DFT results

Sr3RhIn3Ge2 (P-62m) by r²SCAN => shortest Rh–In bond length 2.92 Å, shortest In–Ge bond length 2.94 Å, shortest Sr–Rh bond length 3.10 Å
rhombohedral Bi₃AmRu₄O₁₄ (bismuth americium ruthenium oxide) (R3̄m, No. 166) by r²SCAN => shortest Ru–O bond length 1.99 Å, shortest Am–O bond length 2.21 Å, shortest Bi–O bond length 2.24 Å
triclinic intermetallic Ni₅Pt₂Zn₂ (P1̄, No. 2) by r²SCAN => shortest Ni–Zn bond length 2.50 Å, shortest Ni–Pt bond length 2.52 Å, shortest Ni–Ni distance 2.53 Å
La2FeCuN (P4/mmm) by r²SCAN => shortest Fe–N bond length 1.83 Å, shortest La–N bond length 2.63 Å, shortest La–Cu bond length 3.20 Å
La3RuGa (Pnma) by r²SCAN => shortest La–Ru bond length 2.47 Å, shortest Ru–Ga bond length 2.81 Å
orthorhombic intermetallic La₄Ni₃Rh (Pmm2, No. 25) by r²SCAN => shortest Ni–Ni distance 2.65 Å, shortest Ni–Rh bond length 2.86 Å, shortest La–Ni bond length 2.95 Å, shortest La–Rh bond length 2.95 Å
AgMgPuCl6 (P-31c) by r²SCAN+U => shortest Mg–Cl bond length 2.52 Å, shortest Pu–Cl bond length 2.74 Å, shortest Ag–Cl bond length 2.79 Å
hexagonal intermetallic ThPdAl (P6̄2m, No. 189) by r²SCAN => shortest Pd–Al bond length 2.69 Å, shortest Th–Pd bond length 3.03 Å
rhombohedral YMgSc₄Se₈ (yttrium magnesium scandium selenide) (R3m, No. 160) by r²SCAN+rVV10 => shortest Mg–Se bond length 2.55 Å, shortest Sc–Se bond length 2.56 Å, shortest Y–Se bond length 2.81 Å
monoclinic intermetallic Ti₃NbCo (C2/m, No. 12) by r²SCAN => shortest Ti–Co bond length 2.56 Å, shortest Ti–Nb bond length 2.79 Å
FeSn2 (Fddd) by r²SCAN => shortest Fe–Fe distance 2.69 Å, shortest Fe–Sn bond length 2.80 Å
Y3ZrZn4 (P4/mmm) by r²SCAN => shortest Zr–Zn bond length 2.90 Å, shortest Y–Zn bond length 3.07 Å
CeAl2CmO6 (Imm2) by r²SCAN+U => shortest Al–O bond length 1.90 Å, nearest-neighbour distance d(Cm–O) 2.38 Å, shortest Ce–O bond length 2.39 Å
tetragonal intermetallic LaCo₂Ga₂ (P4/nmm, No. 129) by r²SCAN => shortest Co–Ga bond length 2.40 Å, shortest La–Co bond length 3.20 Å
orthorhombic intermetallic La₈Ga₂Al (Immm, No. 71) by r²SCAN => shortest La–La distance 2.96 Å, shortest La–Ga bond length 3.27 Å, shortest La–Al bond length 3.34 Å
rhombohedral K₃B₆O₁₀Br (R3m, No. 160) by r²SCAN => shortest B–O bond length 1.36 Å, shortest K–O bond length 2.79 Å, shortest K–Br bond length 3.31 Å
orthorhombic Na₃BaAs₂ (sodium barium arsenide) (Immm, No. 71) by r²SCAN+rVV10 => shortest As–As distance 2.47 Å, shortest Na–Na distance 2.85 Å, shortest Na–As bond length 2.93 Å, shortest Ba–As bond length 3.38 Å
monoclinic intermetallic MgPd₂Ga₂ (C2/c, No. 15) by r²SCAN => shortest Pd–Ga bond length 2.54 Å, shortest Mg–Pd bond length 2.66 Å
rhombohedral intermetallic Ni₄Zn (R3̄m, No. 166) by r²SCAN => shortest Ni–Ni distance 2.45 Å, shortest Zn–Zn distance 2.51 Å
monoclinic CsTlAgCl₃ (cesium thallium silver chloride) (P2₁/m, No. 11) by r²SCAN+rVV10 => shortest Ag–Cl bond length 2.50 Å, shortest Tl–Cl bond length 2.97 Å, shortest Cs–Cl bond length 3.41 Å
triclinic CuZn₂P₂O₈ (P1̄, No. 2) by r²SCAN => shortest P–O bond length 1.52 Å, shortest Cu–O bond length 1.90 Å, shortest Zn–O bond length 1.96 Å
tetragonal Sr₂AcAlO₅ (strontium actinium aluminum oxide) (I4/mcm, No. 140) by r²SCAN => shortest Al–O bond length 1.75 Å, shortest Sr–O bond length 2.47 Å, shortest Ac–O bond length 2.80 Å
monoclinic intermetallic Y₂Ir₂In (C2/c, No. 15) by r²SCAN => shortest Ir–Ir distance 2.48 Å, shortest Ir–In bond length 2.74 Å, shortest Y–Ir bond length 2.93 Å
Ti5Mo2Rh (Pbam) by r²SCAN => shortest Ti–Rh bond length 2.62 Å, shortest Ti–Mo bond length 2.63 Å
trigonal PdEuSbO₆ (P3̄1c, No. 163) by r²SCAN => shortest Sb–O bond length 1.99 Å, shortest Pd–O bond length 2.00 Å, shortest Eu–O bond length 2.35 Å
Tb4PtGa12 (Im-3m) by r²SCAN => shortest Pt–Ga bond length 2.55 Å, shortest Ga–Ga distance 2.75 Å, shortest Tb–Ga bond length 3.03 Å
rhombohedral Co₅AlO₈ (cobalt aluminum oxide) (R3̄m, No. 166) by r²SCAN+U => shortest Al–O bond length 1.90 Å, shortest Co–O bond length 1.92 Å
monoclinic Cu₂Ti₃O₈ (copper titanium oxide) (C2/m, No. 12) by r²SCAN => shortest Ti–O bond length 1.87 Å, shortest Cu–O bond length 1.99 Å
4H-barium ruthenate (P6₃/mmc, No. 194) by r²SCAN => shortest Ru–O bond length 1.99 Å, shortest Ba–O bond length 2.87 Å
PbInGaF6 (P312) by r²SCAN => shortest Ga–F bond length 1.91 Å, shortest Pb–F bond length 2.45 Å, shortest In–F bond length 2.77 Å
Nb2WRh9 (P4/mmm) by r²SCAN => shortest Rh–Rh distance 2.69 Å, shortest W–Rh bond length 2.69 Å, shortest Nb–Rh bond length 2.72 Å
K3TbCl6 (P21/c) by r²SCAN+rVV10 => shortest Tb–Cl bond length 2.64 Å, shortest K–Cl bond length 3.02 Å